Simulation summary

HSE predicts that a magnesium-on-silicon substitution adjacent to interstitial copper in quartz (silica) (P3221) (remark: the host may rearrange around Mg_Si–Cu_i(-3); Mg_Si–Cu_i(-3) may not be converged; Mg_Si–Cu_i can rearrange into a lower defect) has a metastable triple acceptor level (−3/−2) above E_v of 7.08 eV and a metastable triple acceptor level (−3/−2) below E_c of 0.70 eV.

HSE predicts that B on C's site next to Sc on Si's site in 4H-SiC (P63mc) (remark: B_C–Sc_Si can rearrange into a lower defect) has a metastable double donor level (+1/+2) above E_v of 0.31 eV and a metastable double donor level (+1/+2) below E_c of 2.83 eV.